Simulation summary

- In₂SiS₃(100) surface (space group P-1, no. 2), In termination above S, from the bulk band edges: HSE06 surface electron affinity 3.19 eV
- magnesium cadmium sulfide Mg₂CdS₃ (space group Fdd2, no. 43), (010) face, 6.0 Å thin film: HLE17 surface electron affinity 3.92 eV
- Mn(H₂PO₄)₂·2H₂O(11-1) surface (space group P2₁/c, no. 14), H termination above half a plane of O, O, H, P, H, H₂O, O, half a plane of O, H, H, O, O and O, from the bulk band edges: r2SCAN+U+rVV10 surface electron affinity 1.29 eV
- MgAlON (space group Pca21), (110) surface, ending in AlN over AlN, from the bulk band edges: r²SCAN surface electron affinity 2.35 eV